Calculations on Ce3K4S8 (R-3m, No. 166) with r2SCAN+rVV10 shifted to the HSE06 gap yield a refractive index in the long-wavelength limit of 2.22, an electronic part of the relative permittivity (εel) of 4.92, a RI at 589 nm of 2.53, a Δn(λ → ∞) of 0.227, a 589 nm birefringence of 0.434 and an optical absorption edge at 1 μm⁻¹ (direct transitions only) of 2.25 eV.
Calculations on AlBiSr2O6 (P2_1/c, No. 14) with r2SCAN shifted to the HSE06 gap yield a refractive index in the long-wavelength limit of 2.06, an electronic part of the relative permittivity (εel) of 4.24, a RI at 589 nm of 2.16, a Δn(λ → ∞) of 0.018, a 589 nm birefringence of 0.018 and an optical absorption edge at 1 μm⁻¹ (direct transitions only) of 2.89 eV.
With r2SCAN+rVV10 shifted to the HSE06 gap, we obtain for C32H32N2O2 (P-1, No. 2) a refractive index in the long-wavelength limit of 2.00, an electronic part of the relative permittivity (εel) of 4.00, a Δn(λ → ∞) of 0.922, a 589 nm birefringence of 2.862, an optical absorption edge at 1 μm⁻¹ (direct transitions only) of 2.03 eV and a calculated absorption onset energy minus bandgap of 0.05 eV.
Calculations on NaK3Se2 (Ibam, No. 72) with r2SCAN+rVV10 shifted to the HSE06 gap yield a refractive index in the long-wavelength limit of 1.89, an electronic part of the relative permittivity (εel) of 3.58, a RI at 589 nm of 1.99, a Δn(λ → ∞) of 0.018, a 589 nm birefringence of 0.019 and an Abbe number (νd) of 11.
With r2SCAN+rVV10 shifted to the HSE06 gap, we obtain for SrPb2P2 (R-3m) a refractive index in the long-wavelength limit of 3.65, an electronic part of the relative permittivity (εel) of 13.3, a RI at 589 nm of 4.14, a Δn(λ → ∞) of 0.119, a 589 nm birefringence of 0.802 and an optical absorption edge at 1 μm⁻¹ (direct transitions only) of 0.89 eV.
With r2SCAN shifted to the HSE06 gap, we obtain for Zn3P2S8 (P-4n2, No. 118) a refractive index in the long-wavelength limit of 2.30, an electronic part of the relative permittivity (εel) of 5.31, a RI at 589 nm of 2.40, a Δn(λ → ∞) of 0.039, a 589 nm birefringence of 0.035 and an Abbe number (νd) of 19.
Calculations on VCsI3 (P6_3/mmc, No. 194) with r2SCAN+U+rVV10 shifted to the HSE06 gap yield a refractive index in the long-wavelength limit of 1.98, an electronic part of the relative permittivity (εel) of 3.91, a RI at 589 nm of 2.03, a Δn(λ → ∞) of 0.026, a 589 nm birefringence of 0.031 and an Abbe number (νd) of 24.
With r2SCAN shifted to the HSE06 gap, we obtain for PdLi2F5 (Cmcm, No. 63) a refractive index in the long-wavelength limit of 1.79, an electronic part of the relative permittivity (εel) of 3.19, a RI at 589 nm of 1.96, a Δn(λ → ∞) of 0.501, a 589 nm birefringence of 0.854 and an optical absorption edge at 1 μm⁻¹ (direct transitions only) of 3.03 eV.
With r2SCAN+rVV10 shifted to the HSE06 gap, we obtain for C15H13NO5 (P1, No. 1) a refractive index in the long-wavelength limit of 1.79, an electronic part of the relative permittivity (εel) of 3.20, a RI at 589 nm of 1.84, a Δn(λ → ∞) of 0.280, a 589 nm birefringence of 0.332 and an Abbe number (νd) of 18.
With r2SCAN shifted to the HSE06 gap, we obtain for brownmillerite In2Sr2O5 a refractive index in the long-wavelength limit of 1.91, an electronic part of the relative permittivity (εel) of 3.64, a RI at 589 nm of 1.96, a Δn(λ → ∞) of 0.035, a 589 nm birefringence of 0.042 and an optical absorption edge at 1 μm⁻¹ (direct transitions only) of 3.38 eV.
Calculations on RbCs4I5 (Immm, No. 71) with r2SCAN+rVV10 shifted to the HSE06 gap yield a refractive index in the long-wavelength limit of 1.70, an electronic part of the relative permittivity (εel) of 2.88, a RI at 589 nm of 1.73, a Δn(λ → ∞) of 0.001, a 589 nm birefringence of 0.001 and an Abbe number (νd) of 27.
With r2SCAN shifted to the HSE06 gap, we obtain for GaMnIO6 (P-31c, No. 163) a refractive index in the long-wavelength limit of 1.95, an electronic part of the relative permittivity (εel) of 3.81, a RI at 589 nm of 2.01, a Δn(λ → ∞) of 0.040, a 589 nm birefringence of 0.036 and an Abbe number (νd) of 22.
With r2SCAN+rVV10 shifted to the HSE06 gap, we obtain for Hg3K2Te2 (C2/m, No. 12) a refractive index in the long-wavelength limit of 3.41, an electronic part of the relative permittivity (εel) of 11.6, a RI at 589 nm of 3.80, a Δn(λ → ∞) of 0.253, a 589 nm birefringence of 1.362 and an optical absorption edge at 1 μm⁻¹ (direct transitions only) of 0.73 eV.
Calculations on Rb4FrI5 (R-3m, No. 166) with r2SCAN shifted to the HSE06 gap + spin-orbit coupling yield a refractive index in the long-wavelength limit of 1.71, an electronic part of the relative permittivity (εel) of 2.91, a RI at 589 nm of 1.75, a Δn(λ → ∞) of 0.003, a 589 nm birefringence of 0.004 and an Abbe number (νd) of 26.
Calculations on SnGa4S7 (Pc, No. 7) with r2SCAN shifted to the HSE06 gap yield a refractive index in the long-wavelength limit of 2.39, an electronic part of the relative permittivity (εel) of 5.71, a RI at 589 nm of 2.52, a Δn(λ → ∞) of 0.059, a 589 nm birefringence of 0.083 and an Abbe number (νd) of 15.
Calculations on CaYO2(O2) (Cm) with r2SCAN shifted to the HSE06 gap yield a refractive index in the long-wavelength limit of 1.84, an electronic part of the relative permittivity (εel) of 3.40, a RI at 589 nm of 1.96, a Δn(λ → ∞) of 0.197, a 589 nm birefringence of 0.256 and an optical absorption edge at 1 μm⁻¹ (direct transitions only) of 2.43 eV.
With r2SCAN+rVV10 shifted to the HSE06 gap, we obtain for NaBrCl3 (P1, No. 1) a refractive index in the long-wavelength limit of 1.95, an electronic part of the relative permittivity (εel) of 3.80, a RI at 589 nm of 2.05, a Δn(λ → ∞) of 0.623, a 589 nm birefringence of 0.736 and an Abbe number (νd) of 13.
Calculations on magnesium monoxide (MgO) (P6_3/mmc, No. 194) with r2SCAN shifted to the HSE06 gap yield a refractive index in the long-wavelength limit of 1.69, an electronic part of the relative permittivity (εel) of 2.87, a RI at 589 nm of 1.71, a Δn(λ → ∞) of 0.004, a 589 nm birefringence of 0.004 and an Abbe number (νd) of 63. Experiment gives MgO (NaCl type, Fm-3m) an electronic permittivity of 3. Experiment gives MgO (periclase, Fm-3m) a refractive index of 1.74 (visible light).
Calculations on PuUTl2Br8 (P2/m, No. 10) with r2SCAN+U shifted to the HSE06 gap yield a refractive index in the long-wavelength limit of 1.90, an electronic part of the relative permittivity (εel) of 3.60, a RI at 589 nm of 1.81, a Δn(λ → ∞) of 0.150, a 589 nm birefringence of 0.240 and an optical absorption edge at 1 μm⁻¹ (direct transitions only) of 1.68 eV.
Calculations on skutterudite Co2Ge3S3 (R-3) with r2SCAN shifted to the HSE06 gap yield a refractive index in the long-wavelength limit of 3.74, an electronic part of the relative permittivity (εel) of 14.0, a RI at 589 nm of 4.67, a Δn(λ → ∞) of 0.017, a 589 nm birefringence of 0.074 and an optical absorption edge at 1 μm⁻¹ (direct transitions only) of 1.46 eV.
Calculations on CsRb2Au3P2 (R-3m) with r2SCAN+rVV10 shifted to the HSE06 gap yield a refractive index in the long-wavelength limit of 2.71, an electronic part of the relative permittivity (εel) of 7.35, a RI at 589 nm of 3.30, a Δn(λ → ∞) of 0.218, a 589 nm birefringence of 0.577 and an optical absorption edge at 1 μm⁻¹ (direct transitions only) of 1.97 eV.
With r2SCAN+rVV10 shifted to the HSE06 gap, we obtain for C4H4N2NiO10V4 (Cmcm, No. 63) a refractive index in the long-wavelength limit of 2.38, an electronic part of the relative permittivity (εel) of 5.68, a Δn(λ → ∞) of 0.673, a 589 nm birefringence of 0.621, an optical absorption edge at 1 μm⁻¹ (direct transitions only) of 1.66 eV and a calculated absorption onset energy minus bandgap of 0.04 eV.
With r2SCAN+rVV10 shifted to the HSE06 gap, we obtain for C10H18N4O3 (Cmcm, No. 63) a refractive index in the long-wavelength limit of 1.73, an electronic part of the relative permittivity (εel) of 3.00, a RI at 589 nm of 1.78, a Δn(λ → ∞) of 0.324, a 589 nm birefringence of 0.373 and an Abbe number (νd) of 22.
With r2SCAN+rVV10 shifted to the HSE06 gap, we obtain for Rb3CuCl5 (Ibam) a refractive index in the long-wavelength limit of 1.66, an electronic part of the relative permittivity (εel) of 2.75, a RI at 589 nm of 1.74, a Δn(λ → ∞) of 0.041, a 589 nm birefringence of 0.065 and an optical absorption edge at 1 μm⁻¹ (direct transitions only) of 2.34 eV.
Calculations on calcium selenogallate (CaGa2Se4) (Fddd, No. 70) with r2SCAN shifted to the HSE06 gap yield a refractive index in the long-wavelength limit of 2.48, an electronic part of the relative permittivity (εel) of 6.13, a RI at 589 nm of 2.63, a Δn(λ → ∞) of 0.198, a 589 nm birefringence of 0.243 and an Abbe number (νd) of 13.
With r2SCAN+U shifted to the HSE06 gap, we obtain for UCaLi2Cl8 (P-1, No. 2) a refractive index in the long-wavelength limit of 1.67, an electronic part of the relative permittivity (εel) of 2.79, a RI at 589 nm of 1.70, a Δn(λ → ∞) of 0.051, a 589 nm birefringence of 0.057 and an Abbe number (νd) of 37.
Calculations on CdSe6Br2 (C2/m, No. 12) with r2SCAN+rVV10 shifted to the HSE06 gap yield a refractive index in the long-wavelength limit of 2.55, an electronic part of the relative permittivity (εel) of 6.53, a RI at 589 nm of 2.85, a Δn(λ → ∞) of 0.329, a 589 nm birefringence of 0.265 and an optical absorption edge at 1 μm⁻¹ (direct transitions only) of 2.24 eV.
Calculations on Ca(VO)2(PO4)2·4H2O (P1, No. 1) with r2SCAN+U shifted to the HSE06 gap yield a refractive index in the long-wavelength limit of 1.71, an electronic part of the relative permittivity (εel) of 2.91, a RI at 589 nm of 1.73, a Δn(λ → ∞) of 0.137, a 589 nm birefringence of 0.143 and an Abbe number (νd) of 48.
With r2SCAN shifted to the HSE06 gap, we obtain for TmVO4 (I41/amd) a refractive index in the long-wavelength limit of 2.04, an electronic part of the relative permittivity (εel) of 4.17, a RI at 589 nm of 2.09, a Δn(λ → ∞) of 0.173, a 589 nm birefringence of 0.188 and an Abbe number (νd) of 28.
With r2SCAN+rVV10 shifted to the HSE06 gap, we obtain for BiNaSe2 (R-3m, No. 166) a refractive index in the long-wavelength limit of 3.17, an electronic part of the relative permittivity (εel) of 10.0, a RI at 589 nm of 3.82, a Δn(λ → ∞) of 0.263, a 589 nm birefringence of 0.537 and an optical absorption edge at 1 μm⁻¹ (direct transitions only) of 2.15 eV.
With r2SCAN+rVV10 shifted to the HSE06 gap, we obtain for CdRb2Cs2P2 (R-3m, No. 166) a refractive index in the long-wavelength limit of 2.27, an electronic part of the relative permittivity (εel) of 5.16, a RI at 589 nm of 2.73, a Δn(λ → ∞) of 0.369, a 589 nm birefringence of 0.661 and an optical absorption edge at 1 μm⁻¹ (direct transitions only) of 2.26 eV.
Calculations on CoNaF6 (R-3m, No. 166) with r2SCAN+U shifted to the HSE06 gap yield a refractive index in the long-wavelength limit of 1.93, an electronic part of the relative permittivity (εel) of 3.72, a RI at 589 nm of 2.09, a Δn(λ → ∞) of 0.044, a 589 nm birefringence of 0.051 and an Abbe number (νd) of 6.2.